- Al₃Mn₄Ta in P4/mmm, no. 123: HISS (remark: another spin order may be lower) total magnetic moment per formula unit 12.86 μB
- RhCo in R-3m: DFT-PBE (remark: another spin order may be lower) total magnetic moment per formula unit 1.86 μB
- Rh2NiSn in Fm-3m: DFT-PBEsol total magnetic moment per formula unit 0.98 μB
- Sc₆C₃Se₂ in C2/m, no. 12: DFT-r2SCAN total magnetic moment per formula unit 0.97 μB
- Li₈SiSe₆ in I-4, no. 82: HSEsol total magnetic moment per formula unit 0.00 μB
- AgLa₃O₅ in Pnma, no. 62: DFT-r2SCAN total magnetic moment per formula unit 0.00 μB
- tetragonal WO3 in P4/ncc: DFT-PBE total magnetic moment per formula unit 0.00 μB
- Be₃Co in I4/mmm, no. 139: DFT-r2SCAN total magnetic moment per formula unit 1.0 μB
- Eu3GeO5 in R3m: PBE+U (remark: another spin order may be lower) total magnetic moment per formula unit 21.00 μB
- ZnCu₂Sr₅ in I4/mcm, no. 140: DFT-r2SCAN total magnetic moment per formula unit 0.2 μB
- Re₆ZrB₃ in P6₃mc, no. 186: DFT-r2SCAN total magnetic moment per formula unit 0.00 μB
- SnV₇ in Im-3m, no. 229: DFT-r2SCAN total magnetic moment per formula unit 0.00 μB
- Ni₂TaZrSi₄ in P4mm, no. 99: BLYP total magnetic moment per formula unit 0.39 μB
- YMnCuSb2 in I-4m2: vdW-DF (remark: not the ground state) total magnetic moment per formula unit 3.42 μB
- Ni₄CdMgO₈ in F-43m, no. 216: DFT (LDA) (remark: another spin order may be lower) total magnetic moment per formula unit 3.49 μB
- Cd2BeO3 in P21: DFT-r2SCAN total magnetic moment per formula unit 0.00 μB
- Nb3MnFe2 in P4/mmm: optB88-vdW (remark: doubtful; another spin order may be lower) total magnetic moment per formula unit 1.84 μB
- TiAl3-type Ga₃Nb: DFT-r2SCAN total magnetic moment per formula unit 0.00 μB
- YPd4 in P4/m: DFT-r2SCAN total magnetic moment per formula unit 0.00 μB
- VBiPbO₅ in C2/m, no. 12: DFT-r2SCAN total magnetic moment per formula unit 0.00 μB
- MgCs₂P₂O₆ in R-3m, no. 166: r²SCAN+rVV10 total magnetic moment per formula unit 0.00 μB
- MnNaAs in P4/nmm, no. 129: DFT-PBE total magnetic moment per formula unit 0.00 μB
- WPt8 in I4/mmm: DFT-r2SCAN total magnetic moment per formula unit 0.00 μB
- Co₃Hf₅ in P4/mmm, no. 123: DFT-PBEsol (remark: another spin order may be lower) total magnetic moment per formula unit 0.62 μB
- MnAl in Pmma: DFT-r2SCAN total magnetic moment per formula unit 0.00 μB
- Dy₈H in P-3m1, no. 164: DFT-r2SCAN (remark: 4f moments left out) total magnetic moment per formula unit 2.96 μB
- MoFeBa₂O₆ in P-6m2, no. 187: DFT-r2SCAN total magnetic moment per formula unit 4.0 μB
- IrMn₃ in I4/mmm, no. 139: DFT-PBEsol (remark: doubtful; other calculations of this phase find no net moment) total magnetic moment per formula unit 1.26 μB
- TaAlGaCsO₆ in I4₁/a, no. 88: DFT-HSE06 total magnetic moment per formula unit 0.00 μB
- Ir₂Cr in Pnma, no. 62: DFT-r2SCAN total magnetic moment per formula unit 0.00 μB
- Ba5In5Pb in P-6m2: DFT-r2SCAN total magnetic moment per formula unit 0.00 μB
- Sn₂Pd₂Sc in Pmmn, no. 59: DFT-r2SCAN total magnetic moment per formula unit 0.00 μB